Calculated properties

r2SCAN meta-GGA gives monoclinic TlV3O8 (P21/m) a strongest infrared line of 493 cm-1, a strongest infrared line's intensity of 2418 km/mol, a total infrared intensity of 13762 km/mol and a highest polar longitudinal frequency of 1059 cm-1.